According to r2SCAN+rVV10, Pt2Te [P63/mmc] has a net moment of 0.00 μB per formula unit.
According to r2SCAN+U, Cu2TiV3(PO4)6 [P1, triclinic] has a net magnetic moment of 3.00 μB/formula unit.
At the HSE06+D3 level, Hg3HfCl6 [P-1, triclinic] shows a net moment of 0.00 μB/formula unit.
At the r2SCAN level, NaLuO2 [P6_3/mmc, hexagonal] shows a magnetic moment per formula unit of 0.00 μB.
According to r2SCAN, Sc7Hf [Immm, orthorhombic] has a magnetic moment of 0.00 μB per formula unit.
At the r2SCAN level, Ca2FeIr5B2 [P4/mbm] shows a total magnetic moment per formula unit of 3.78 μB.
According to r2SCAN+rVV10, RbCu3O4 [Cmmm] has a net moment of 0.00 μB per formula unit.
At the r2SCAN+rVV10 level, Os2Al3 [I4/mmm, tetragonal] shows a net moment of 0.00 μB/formula unit.